Calculated properties

Task: estimate the hybrid DFT (HSE06) result for the point defect Fe_i in melt-quenched amorphous Zr33.33O66.67 (remark: this method missed its lab check; a learned potential made the glass).
Answer: standard deviation of the site distribution of vertical levels for the +4 to +3 transition, referenced to the valence band top 0.26 eV, standard deviation of the site distribution of vertical levels for the +3 to +2 transition, referenced to the valence band top 0.32 eV, standard deviation of the site distribution of vertical levels for the +2 to +3 transition, referenced to the valence band top 0.33 eV, standard deviation of the site distribution of vertical levels for the +2 to +1 transition, referenced to the valence band top 0.06 eV, standard deviation of the site distribution of vertical levels for the +1 to +2 transition, referenced to the valence band top 0.12 eV and standard deviation of the site distribution of vertical levels for the 0 to +1 transition, referenced to the valence band top 0.08 eV

Q: What does hybrid DFT (HSE06) give for the point defect Al_Ge in SrGa2Ge2O8 (P2_1/c, monoclinic) (on the 4e position, fractional coordinates 0.06, 0.08, 0.74) (remark: further charges may be stable)?
A: The (0/-1) charge transition level above the VBM is 1.29 eV and the (0/-1) charge transition level below the CBM is 3.86 eV.

Task: estimate the DFT (r2SCAN) result for ilmenite-type LiTaO3 (R-3).
Answer: calculated minimum direct band gap with spin-orbit coupling 5.01 eV
Experimentally, LiTaO3 (R3c) has a smallest direct gap of 4.9 eV (298 K).

Task: estimate the r²SCAN+DMFT at 600 K with J = 0 eV and a fixed double counting, paramagnetic result for Nb3AlC2 (P6_3/mmc, hexagonal) (j: 0.0, double counting: fixed, bands: r2scan, kelvin: 600).
Answer: calculated paramagnetic-phase band gap from dynamical mean-field theory 0.0 eV, m*/m_band (DMFT) 1.06, Sommerfeld constant per formula unit calculated within DMFT 3.8 mJ/(mol K²), largest long-lived local moment along one axis in paramagnetic DMFT 0.05 μ_B and maximum root-mean-square z component of the instantaneous local moment in DMFT 1.60 μ_B